DFT results

crystal & symmetry & case & method & remark & result \\
\hline
HfZrAg4 & Immm & - & DFT (r2SCAN) & - & formation enthalpy -0.02 eV atom⁻¹ \\
Nb3W3Mo2 & Cmm2 & +2% uniaxial strain along [100] & SevenNet-l3i5 (machine-learned potential) & - & V/N 16.9 Å³ per atom \\
Nb$_{6}$Ta$_{5}$W & Immm & - & DFT (r2SCAN) & - & absorptive part of the interband relative permittivity at 0.5 eV 49; absorptive part of the interband relative permittivity at 0.75 eV 16; absorptive part of the interband relative permittivity at 1 eV 9.5; absorptive part of the interband relative permittivity at 1.25 eV 8.8; absorptive part of the interband relative permittivity at 1.5 eV 10; absorptive part of the interband relative permittivity at 2 eV 13 \\
AsSbSe$_{4}$ & P2$_{1}$ & - & r²SCAN+rVV10 & - & calculated density 5.29 g/cc; energy above the convex hull of competing phases 10 meV per atom; energy of cohesion 2.95 eV atom⁻¹ \\
monoclinic hafnium(IV) oxide & P2$_{1}$/c & $\mathrm{S_{O}}$–$\mathrm{F_{O}}$ center & DFT (r2SCAN) & F_O–S_O(+5) may not be converged; a level of F_O–S_O may be missing & metastable (6+/5+) defect level above the top of the valence band -0.37 eV; metastable (5+/4+) defect level above the top of the valence band 0.96 eV \\
Ge$_{5}$Pb & P2$_{1}$/m & - & DFT (r2SCAN) & - & calculated density 6.164 g/cc; mean distance to the closest neighbouring atom 2.501 angstrom; unit-cell parameter a 7.262 angstrom; length of lattice vector b 4.155 angstrom; cell length c 10.19 angstrom; angle between the a and c axes of the conventional cell 90.34 deg \\
Cu2GaAlTe4 & I-42m & (001) surface, ending in half a plane of Cu over 2 Te, from the bulk band edges & hybrid DFT (HSE06) & - & VBM depth below vacuum 4.87 eV \\
Ge$_{2}$S$_{3}$ & Pnma & $\mathrm{N_{S}}$ defect, Wyckoff position 4c at (0.27, 0.25, 0.71), growth conditions giving the defect its lowest formation energy & r²SCAN+rVV10 with HSE06 band edges & further charges may be stable & defect formation energy at the valence band maximum (q = +1) 2.47 eV; defect formation energy at the valence band maximum (q = -1) 2.72 eV \\
FIPb & - & atomically thin sheet & GLLB-SC & doubtful & directional harmonic mean hole mass ⟨1/m$_{h}$*⟩⁻¹ 0.868 m_e \\
K$_{3}$O$_{8}$V & I$\bar{4}$2m & $\mathrm{Ti_{V}}$ defect, sublattice concentration 1/4 & DFT (r2SCAN) & - & M$_{tot}$ per cell 1 μB; largest local spin magnetic moment μ$_{spin}$ 0.118 μB \\
full-Heusler Mn$_{2}$SiV & - & at a pressure of 7.5 GPa & OFR2 & - & electronic DOS in a window of about ±0.2 eV centered on the Fermi energy 0.767 states/eV per atom; mean Fermi velocity ⟨v$_{F}$⟩ 2.605 10⁵ m/s \\
Sn2Ge3SeTe4 & R3m & -0.8% biaxial strain in the (11-20) plane & rVV10 & - & V/N 29.9 Å³ per atom \\
AsBa$_{5}$Sn$_{2}$ & I4/mcm & - & DFT (r2SCAN) & - & avg. Bader charge (Ba) 1.10 e; avg. Bader charge (Sn) -1.68 e; avg. Bader charge (As) -1.98 e \\
AgGe$_{2}$Y$_{2}$ & P4/mbm & - & DFT (r2SCAN) & - & incompressibility 84 GPa \\
PdTe & R3m & - & DFT (r2SCAN) & - & nearest-neighbour bond length d(Pd–Te) 2.69 angstrom \\
inverse spinel magnesium gallium oxide & Imma & temperature: 600 K & DFT (r2SCAN) & - & 50% quantile of the κ$_{L}$-weighted phonon frequency distribution 82 1/cm; 90% quantile of the κ$_{L}$-weighted phonon frequency distribution 228 1/cm \\
As$_{2}$SnTe$_{4}$ & R$\bar{3}$m & - & optB88-vdW & - & second-order elastic constant C$_{33}$ 38.61 GPa; second-order elastic constant C$_{44}$ 28.13 GPa; Poisson's ratio (Voigt–Reuss–Hill average) 0.238 \\
olivine iron thiogermanate & - & temperature: 300 K & DFT (r2SCAN) & - & phononic part of the thermal conductivity for heat flow along the crystallographic a axis 1.7 W/(m K); lattice contribution to the b-axis thermal conductivity 2.4 W/(m K); phonon thermal conductivity parallel to c 3.0 W/(m K) \\
BiSc(BO3)2 & R-3 & interstitial O & r²SCAN with HSE06 band edges & further charges may be stable & 0–0 transition energy for electron capture starting from charge state 0 3.57 eV \\
RuAl(110) in contact with OsO$_{2}$(101) & - & - & r²SCAN+rVV10 & - & interfacial spacing d 1.46 angstrom \\
AuHfZn$_{2}$ & Cmcm & - & DFT (r2SCAN) & - & avg. Bader vol. (Hf) 15.2 Å^3; avg. Bader vol. (Au) 23.0 Å^3; avg. Bader vol. (Zn) 14.2 Å^3 \\
Br$_{4}$CsOU & C2/m & - & r²SCAN+rVV10 & - & E_above_hull 0.0 meV per atom; energy of cohesion 4.32 eV atom⁻¹; calculated density 5.26 g/cc; ΔE$_{f}$ with SOC -2.119 eV atom⁻¹ \\
Al$_{2}$HfIr$_{2}$Mn$_{2}$Ti & P$\bar{4}$m2 & - & DFT (r2SCAN) & - & magnetic moment 0.00 Bohr magnetons per atom \\
C$_{18}$H$_{18}$Cl$_{2}$F$_{4}$N$_{2}$Pd & P$\bar{1}$ & - & r²SCAN+rVV10 & - & E_above_hull 235 meV per atom; energy of cohesion 4.77 eV atom⁻¹; calculated density 1.85 g/cc \\
a-Hf$_{0.47}$Al$_{0.33}$Si$_{0.2}$O$_{x}$ & - & - & r²SCAN+rVV10 & a learned potential made the glass & mass density (ρ) 6.222 g/cc; Young's modulus E 133.328 GPa; average cation coordination number 5.319; average bond length d$_{avg}$ 1.949 angstrom; formation energy per atom (E$_{form}$) -3.397 eV atom⁻¹ \\
Se$_{2}$TeY$_{2}$ & Immm & $\mathrm{V_{Te}}$ defect & hybrid DFT (HSE06) & further charges may be stable & (2+/1+) defect level above the top of the valence band 1.67 eV; (2+/1+) defect level below the bottom of the conduction band 0.47 eV \\
strontium iron arsenide & I4/mmm & - & DFT (PBE) & - & formation enthalpy -0.56 eV atom⁻¹ \\
NdScO3 & Pnma & - & r²SCAN+D4 & - & incompressibility 177 GPa \\
AlGa$_{2}$In$_{2}$P$_{5}$ & Imm2 & - & hybrid DFT (HSE06) & - & calculated E$_{g}$ 2.03 eV \\
Ag$_{6}$AlIn$_{3}$ & P2$_{1}$/m & - & DFT (r2SCAN) & - & nearest-neighbour bond length d(Ag–Al) 2.78 angstrom; Ag–Ag nearest-neighbor distance 2.86 angstrom; nearest-neighbour bond length d(Ag–In) 2.90 angstrom \\
amorphous hafnium zirconium oxide (Hf$_{0.62}$Zr$_{0.38}$O$_{2}$) & - & - & r²SCAN with HSE06's shift & a learned potential made the glass & calculated Tauc bandgap E$_{g}$ 5.202 eV; real part of the refractive index at 633 nm 2.118 \\
F$_{4}$GeK$_{2}$ & Cmcm & - & DFT (r2SCAN) & - & E_above_hull 82 meV per atom; energy of cohesion 3.98 eV atom⁻¹; calculated density 2.87 g/cc \\